{"formula": "rhombohedral WY₆O₁₂", "sg": "R3̄, rhombohedral", "xc": "r2SCAN meta-GGA", "conventional cell volume (hexagonal axes) [Å³]": 771.0, "number of atoms in the cell": 57}
{"formula": "orthorhombic Be₂AuTa₂", "sg": "Cmmm, orthorhombic", "xc": "r2SCAN meta-GGA", "conventional cell volume (10 atoms) [Å³]": 136.6}
{"formula": "rhombohedral InScO₃", "sg": "R3̄, rhombohedral", "xc": "AM05", "volume of the conventional unit cell (hexagonal axes) [Å³]": 391.1, "number of atoms in the cell": 30}
{"formula": "monoclinic Sn", "sg": "C2/m, monoclinic", "xc": "r2SCAN meta-GGA", "unit cell volume [Å³]": 454.2, "number of atoms in the cell": 12}
{"formula": "orthorhombic W₂C", "sg": "Pbcn, orthorhombic", "xc": "DFT (PBEsol)", "conventional cell volume (12 atoms) [Å³]": 148.0}
{"formula": "rock salt SnS", "sg": "Fm3̄m, cubic", "xc": "MACE-MPA-0 (machine-learned potential)", "unit cell volume (8 atoms) [Å³]": 201.1, "volume per atom [Å³]": 25.14}
{"formula": "orthorhombic NiPdGeSi", "sg": "Pmc2₁, orthorhombic", "xc": "DFT-LDA", "cell volume V [Å³]": 108.5, "number of atoms in the cell": 8}
{"formula": "Bi2CrS4", "sg": "C2/m", "xc": "r²SCAN+rVV10", "volume of the unit cell (28 atoms) [Å³]": 638.7, "volume per atom [Å³]": 22.81}